First-principles data

When wolframite-type MoMnO₄ (space group P2/c) is calculated with PBEsol (remark: not the ground state), the net magnetic moment is 0.83 μB/atom.